{"compound": "cubic PuAl3", "method": "DFT-PBEsol", "remark": "not the ground state", "elastic constant C12 [GPa]": 50.70, "elastic constant C44 [GPa]": 72.73, "largest spin moment on one atom [μB]": 4.757, "Poisson's ratio (Hill average)": 0.202, "longitudinal speed of sound in a polycrystal [km/s]": 4.861, "transverse speed of sound in a polycrystal [km/s]": 2.972}
{"compound": "GaMnIr2", "space_group": "P4/mmm", "method": "DFT-r2SCAN", "elastic constant C12 [GPa]": 127.3, "elastic constant C13 [GPa]": 202.8, "elastic constant C33 [GPa]": 313.3, "elastic constant C44 [GPa]": 137.9, "largest spin moment on one atom [μB]": 3.711, "Poisson's ratio (Hill average)": 0.334}
{"compound": "CoZn", "space_group": "Pm-3m", "method": "AM05", "elastic constant C12 [GPa]": 185.4, "elastic constant C44 [GPa]": 169.1, "Poisson's ratio (Hill average)": 0.318}